Simulation summary

r2SCAN meta-GGA predicts that Ti8ON7 (space group Fm-3m) has a unit cell volume (64 atoms) of 610.6 Å³.
r2SCAN meta-GGA gives Sc4CoGa12 (space group Im-3m) a cell volume of 559.0 Å³ and a number of atoms in the cell of 34.
r2SCAN+U predicts that gadolinium titanium tantalate (space group P312) has a conventional cell volume of 114.5 Å³ and a number of formula units Z of 1.
DFT (PBE) predicts that Y2TaNbO8 (space group P2) has a volume of the conventional unit cell of 150.2 Å³, a number of formula units Z of 1 and a volume per atom of 12.52 Å³.
rev-vdW-DF2 predicts that Na2Tl2OBr2 (space group I4/mmm) has a volume of the conventional unit cell of 374.6 Å³, a number of formula units Z of 2 and a volume per atom of 26.76 Å³.
rev-vdW-DF2 gives SnTeSe (space group P21/m) a unit cell volume of 180.8 Å³ and a number of atoms in the cell of 6.
r2SCAN meta-GGA gives inverse Heusler Fe2NiGa a cell volume V (Z = 4) of 187.4 Å³ and a volume per atom of 11.71 Å³.
r2SCAN meta-GGA predicts that HgPb3Se2Te2 (space group Cmmm) has a unit cell volume (16 atoms) of 494.8 Å³.
revPBE gives rock-salt ScSb (space group Fm-3m) a volume of the unit cell of 207.5 Å³, a number of formula units Z of 4 and a volume per atom of 25.93 Å³.
DFT (PBEsol) gives Cs2ScAlTe4 (space group C2) a volume of the conventional unit cell of 654.7 Å³, a number of atoms in the cell of 16 and a volume per atom of 40.92 Å³.
DFT (PBEsol) predicts that Nb2AlC MAX phase has a conventional cell volume (Z = 2) of 114.6 Å³.
PBEsol+D3(BJ) predicts that CsRbSnI6 (space group F-43m) has a unit cell volume of 1409 Å³ and a number of atoms in the cell of 36.